Computed values

Task: estimate the r²SCAN result for Pd6AuSn [C2/m].
Answer: mean Bader charge on palladium atoms -0.12 e, mean Bader charge on gold atoms -0.18 e and mean Bader charge on tin atoms 0.91 e

Task: estimate the r2SCAN+U+rVV10 result for NiSe2O7 [P-1].
Answer: crystallographic density D_x 4.02 g cm⁻³ and formation energy with respect to competing phases 44 meV per atom

Q: What does PET-OMat-S (machine-learned potential) give for VWMoPd [P4/nmm]?
A: The total energy with respect to the I4mm-ordered phase is 43.94 meV per atom.

Q: What does r²SCAN give for TiTaMoCo [P4mm]?
A: The DOS at E_F with SOC is 0.71 per eV per atom.

Q: What does r²SCAN give for Zn3Mn3O8 (11-1) [C2/m] (Zn-terminated, with 2 O beneath)?
A: The work function Φ is 4.19 eV.

Task: estimate the HSE06+SOC result for negative charge carriers (e⁻) in Sr3CaSe4 [P4/mmm].
Answer: thermopower at 600 K for a doping level of 1e+18 cm⁻³ -577 μV/K, thermopower at 600 K for a doping level of 1e+19 cm⁻³ -380 μV/K, thermopower at 600 K for a doping level of 1e+20 cm⁻³ -191 μV/K and thermopower at 600 K for a doping level of 1e+21 cm⁻³ -54 μV/K

Q: What does GGA-PBEsol give for NbZn2Ge [P4/mmm] (remark: without LO-TO splitting)?
A: The ω_max(Γ) is 239 cm-1.

Q: What does HSEsol give for PrAlO3 [R-3c] (remark: 4f levels left out)?
A: The calculated energy gap is 5.47 eV.

Q: What does HSE give for Sr2TaAs3O12 [P-31m]?
A: The magnetization M is 0.00 Bohr magnetons per atom.

Task: estimate the r²SCAN result for HfZrO4 [P21].
Answer: formation energy -3.75 eV atom⁻¹

Q: What does r²SCAN give for LiVN2 [Pna21]?
A: The formation energy is -1.02 eV atom⁻¹.

Q: What does r²SCAN give for Yb3TaO6 [C2/m]?
A: The formation energy is -3.38 eV atom⁻¹.